## Ti8VCo (space group P4/m)
r2SCAN results
cell volume (10 atoms): 161.5 Å³

## cesium hexafluoroscandate (space group P4/mnc, No. 128)
r²SCAN+rVV10 results
unit cell volume (Z = 2): 427.8 Å³
volume per atom: 21.39 Å³

## Sn(SO4)I2 (space group P4/nmm)
r²SCAN+rVV10 results
unit cell volume (16 atoms): 409.1 Å³

## MnScGe (space group P4/nmm, No. 129)
SevenNet-l3i5 (machine-learned potential) results
unit cell volume (6 atoms): 101.6 Å³

## Ni7SrGe12O32 (space group Cm, No. 8)
r²SCAN+U results
cell volume (Z = 2): 1096 Å³

## ZrHf2C3 (space group P-3m1, No. 164)
r2SCAN results
unit cell volume (Z = 1): 76.08 Å³

## ordered SBr0.5Cl0.5 (space group P1, No. 1)
r²SCAN+rVV10 results
unit cell volume (8 atoms): 237.1 Å³

## BiCd4Ag4 (space group I4/mmm, No. 139)
PET-OMat-S (machine-learned potential) results
cell volume (18 atoms): 380.9 Å³
volume per atom: 21.16 Å³

## ordered Mg0.5Zn0.5Al2As2Te (space group Pmn21, No. 31)
r2SCAN results
conventional cell volume (24 atoms): 609.4 Å³
volume per atom: 25.39 Å³

## BaGa2Si2O8 (space group C2/c)
PBEsol results
unit cell volume: 1532 Å³
number of formula units Z: 8

## Al5P2Sb3 (space group Imm2, No. 44)
r2SCAN results
cell volume V: 510.4 Å³
number of formula units Z: 2

## AlVCl6 (space group R-3)
HSE06 results
volume of the conventional unit cell (hexagonal axes, 24 atoms): 507.8 Å³